With r²SCAN+rVV10, we obtain for Sc₂SiSe₅ [C2/m, monoclinic] a volume of 24.4 Å³/atom.
With LDA, we obtain for MgHf₂Pd₃ [P4/mmm, tetragonal] a volume of 16.6 Å³/atom.
Calculations on LiSnAs [R3̄m, rhombohedral] with SevenNet-0 (machine-learned potential) yield a volume of 23.3 Å³/atom.
Calculations on TiTa4S10 [R3m] with r²SCAN+rVV10 yield a volume of 19.6 Å³/atom.
With r²SCAN, we obtain for Zr4NbHgCdTlB8 [P3m1] a volume of 13.3 Å³/atom.
Calculations on AgCrPuO₆ [P3̄1c, trigonal] with r²SCAN+U yield a volume of 12.5 Å³/atom.
Calculations on LaIn₂HgSi [I4mm, tetragonal] with BLYP (remark: doubtful: it relaxed to a cell whose proportions differ from the given one's by over 8%) yield a volume of 28.6 Å³/atom.
With r²SCAN, we obtain for ScZr3In4 [P4/mmm] a volume of 22.0 Å³/atom.